Calculated properties

With DFT-r2SCAN, we obtain for Zr₂MnNi₉ [P4/mmm] a total spin moment of 5.59 μB per formula unit. With r2SCAN+U, we obtain for Mn₃F₈ [P2₁/c] a total spin moment of 13.00 μB per formula unit. Calculations on Mg₃FeInN₄ [Cc] with DFT-r2SCAN yield a total spin moment of 0.00 μB per formula unit. Calculations on BaAg₂GeS₄ [I4̄2m] with r2SCAN+rVV10 yield a total spin moment of 0.00 μB per formula unit. Calculations on U₂Pt₂Sn [P4/mbm] with r2SCAN+SOC (remark: other calculations of this phase find no net moment) yield a total spin moment of 4.25 μB per formula unit. With DFT-r2SCAN, we obtain for Ca2MgPt2 [Immm] a total spin moment of 0.00 μB per formula unit. Calculations on Nb₃C₁₄Te₆ [P3] with r2SCAN+rVV10 (remark: the magnetic order is undecided) yield a total spin moment of 1.26 μB per formula unit. With DFT-r2SCAN, we obtain for Zr₅AgHg₂ [I4/mmm] a total spin moment of 0.00 μB per formula unit. With DFT-HSE06, we obtain for RbScO2 [R-3m] a total spin moment of 0.00 μB per formula unit. Calculations on Sc₃Co₄Si₄ [Immm] with DFT-r2SCAN yield a total spin moment of 0.00 μB per formula unit. With DFT-r2SCAN, we obtain for 6H-Ba₃SrTa₂O₉ a total spin moment of 0.00 μB per formula unit. Calculations on ScAgSn [Pnma] with DFT-r2SCAN yield a total spin moment of 0.00 μB per formula unit.